Calculated properties

According to r2SCAN meta-GGA, Nb2MoMn (Pmma, No. 51) has a Mn NQCC (absolute value) of 8.38 MHz and a highest Mn NQR frequency of 2.51 MHz.
According to r2SCAN meta-GGA, BaSrPb (Pnma, No. 62) has a Sr NQCC (absolute value) of 12.3 MHz, a highest Sr NQR frequency of 2.05 MHz, an EFG Vzz (Pb) of 3.74 ×10²¹ V/m² and a (Vxx − Vyy)/Vzz at the Pb site of 0.99.
According to r2SCAN+rVV10, RbKP3 (Fmmm, No. 69) has a K NQCC (absolute value) of 1.98 MHz and a highest K NQR frequency of 1.02 MHz.
At the r2SCAN+rVV10 level, Cs2AgCuBr4 (Fddd, No. 70) shows a Br NQCC (absolute value) of 100 MHz and a highest Br NQR frequency of 57.5 MHz.
According to r2SCAN meta-GGA, TiMnRhGa (I-4m2) has a Mn NQCC (absolute value) of 2.46 MHz, a highest Mn NQR frequency of 0.737 MHz, an EFG Vzz (Rh) of 0.57 ×10²¹ V/m², a (Vxx − Vyy)/Vzz at the Rh site of 0.00, an EFG Vzz (Ga) of -1.51 ×10²¹ V/m² and a (Vxx − Vyy)/Vzz at the Ga site of 0.13.
According to r2SCAN meta-GGA, Ba2MgAu2 (Ibam) has a Mg NQCC (absolute value) of 3.04 MHz and a highest Mg NQR frequency of 0.909 MHz.
According to r2SCAN meta-GGA, Ta2MnCoIr2Zn2 (P-4m2, No. 115) has a Mn NQCC (absolute value) of 5.97 MHz, a highest Mn NQR frequency of 1.79 MHz, an EFG Vzz (Co) of -0.84 ×10²¹ V/m², a (Vxx − Vyy)/Vzz at the Co site of 0.00, a Co NQCC (absolute value) of 8.53 MHz and a highest Co NQR frequency of 1.83 MHz.
According to r2SCAN+rVV10, Na2LaBiSe4 (P2/m, No. 10) has a Bi NQCC (absolute value) of 29.5 MHz and a highest Bi NQR frequency of 4.77 MHz.
At the r2SCAN+rVV10 level, Ba2IrNSe (P4/mmm, No. 123) shows a N NQCC (absolute value) of 2.26 MHz, a highest N NQR frequency of 1.69 MHz, an EFG Vzz (Se) of -9.56 ×10²¹ V/m² and a (Vxx − Vyy)/Vzz at the Se site of 0.00.
At the r2SCAN+rVV10 level, C12H11IN2S (Cc, No. 9) shows an I NQCC (absolute value) of 77.2 MHz and a highest I NQR frequency of 21.1 MHz.
At the r2SCAN meta-GGA level, Sc2HfPd3 (Cmmm, No. 65) shows a Hf NQCC (absolute value) of 383 MHz and a highest Hf NQR frequency of 81.3 MHz.
According to r2SCAN+rVV10, InMoS2 (P63/mmc) has a Mo NQCC (absolute value) of 2.98 MHz, a highest Mo NQR frequency of 0.893 MHz, an EFG Vzz (S) of -2.90 ×10²¹ V/m², a (Vxx − Vyy)/Vzz at the S site of 0.00, a S NQCC (absolute value) of 4.87 MHz and a highest S NQR frequency of 2.44 MHz.
At the r2SCAN meta-GGA level, CaLaSi4 (I-4m2, No. 119) shows a La NQCC (absolute value) of 6.94 MHz and a highest La NQR frequency of 1.49 MHz.
According to r2SCAN meta-GGA, LaMnNiC2 (I-4m2, No. 119) has a Mn NQCC (absolute value) of 13.7 MHz, a highest Mn NQR frequency of 4.10 MHz, an EFG Vzz (Ni) of 2.35 ×10²¹ V/m², a (Vxx − Vyy)/Vzz at the Ni site of 0.00, a Ni NQCC (absolute value) of 9.19 MHz and a highest Ni NQR frequency of 4.60 MHz.
According to r2SCAN+rVV10, C8H7Br2NO (P21/c, No. 14) has a N NQCC (absolute value) of 3.40 MHz and a highest N NQR frequency of 2.94 MHz.
According to r2SCAN meta-GGA, Cs2Zn2Si8O19 (C2, No. 5) has a Zn NQCC (absolute value) of 15.1 MHz and a highest Zn NQR frequency of 4.19 MHz.